formula; symmetry; system; theory; result
HfP2S6; Fdd2; As on S's site, site 16b at 0.01 0.23 0.17; r2SCAN+rVV10 with HSE06 band edges; FWHM at 300 K of the luminescence from hole capture by a centre of charge -1 0.41 eV
monoclinic Bi4GeS7; Cm; -; HSE06+SOC; "largest principal value of the undoped σ/τ tensor at 300 K 7.7e-05 ×10¹⁸ per Ω m s; largest principal value of the undoped σ/τ tensor at 600 K 0.049 ×10¹⁸ per Ω m s; largest principal value of the undoped σ/τ tensor at 900 K 0.52 ×10¹⁸ per Ω m s; undoped σ/τ along the second-best conducting axis at 300 K 5.4e-05 ×10¹⁸ per Ω m s; undoped σ/τ along the second-best conducting axis at 600 K 0.033 ×10¹⁸ per Ω m s; undoped σ/τ along the second-best conducting axis at 900 K 0.33 ×10¹⁸ per Ω m s"
orthorhombic TlBa2F8; Imm2; -; DFT (r2SCAN); total spin mag. moment incl. SO coupling 1.00 μB per formula unit
YScMgAl; F-43m; -; DFT (r2SCAN); "L* value 80; CIE a* 0.00; CIE 1976 b* coordinate 2; CIELAB chroma C* 2"